formula & symmetry & method & result \\
\hline
rhombohedral Ti$_{2}$Fe$_{3}$As$_{2}$ & R3m & r2SCAN & unit-cell volume (hexagonal axes, 21 atoms) 269.8 Å³ \\
orthorhombic ordered ZnTe$_{0.75}$S$_{0.25}$ & Pmm2 & r2SCAN+rVV10 & unit-cell volume (8 atoms) 205.6 Å³ \\